* Rb2Ce(BO3)2 (#166): r2SCAN shifted to the HSE06 gap long-wavelength index of refraction 1.78, high-frequency relative permittivity 3.18, refractive index n (λ = 589 nm) 1.84, long-wavelength birefringence 0.123, 589 nm birefringence 0.146, constringence 18
* Cs4PtTe (#123): r2SCAN shifted to the HSE06 gap + SOC long-wavelength index of refraction 2.08, high-frequency relative permittivity 4.33, refractive index n (λ = 589 nm) 2.33, long-wavelength birefringence 0.003, 589 nm birefringence 0.027, direct optical absorption onset E_onset at 1 μm⁻¹ 2.14 eV
* Sr3Cr2ZrO9 (C2): r2SCAN+U shifted to the HSE06 gap long-wavelength index of refraction 2.30, high-frequency relative permittivity 5.28, refractive index n (λ = 589 nm) 2.52, long-wavelength birefringence 0.259, 589 nm birefringence 0.519, direct optical absorption onset E_onset at 1 μm⁻¹ 2.66 eV
* VRhSn (#216): r2SCAN shifted to the HSE06 gap long-wavelength index of refraction 4.91, high-frequency relative permittivity 24.1, refractive index n (λ = 589 nm) 6.33, direct optical absorption onset E_onset at 1 μm⁻¹ 1.67 eV, calculated energy difference ΔE (absorption onset minus band gap) 0.37 eV, direct optical absorption onset E_onset at 10 μm⁻¹ 1.79 eV
* Dy4Te3S4 (#12): r2SCAN+rVV10 shifted to the HSE06 gap long-wavelength index of refraction 2.78, high-frequency relative permittivity 7.75, refractive index n (λ = 589 nm) 3.42, long-wavelength birefringence 0.405, 589 nm birefringence 1.405, direct optical absorption onset E_onset at 1 μm⁻¹ 2.09 eV
* MnVF5·2H2O (Imma): r2SCAN+U shifted to the HSE06 gap long-wavelength index of refraction 1.48, high-frequency relative permittivity 2.18, refractive index n (λ = 589 nm) 1.49, long-wavelength birefringence 0.004, 589 nm birefringence 0.004, constringence 63
* CuGaI3Cl (#1): r2SCAN+rVV10 shifted to the HSE06 gap long-wavelength index of refraction 2.09, high-frequency relative permittivity 4.37, refractive index n (λ = 589 nm) 2.19, long-wavelength birefringence 0.098, 589 nm birefringence 0.125, constringence 14
* Cs2LiCrH6 (#164): r2SCAN shifted to the HSE06 gap long-wavelength index of refraction 1.71, high-frequency relative permittivity 2.92, refractive index n (λ = 589 nm) 1.74, long-wavelength birefringence 0.020, 589 nm birefringence 0.024, constringence 30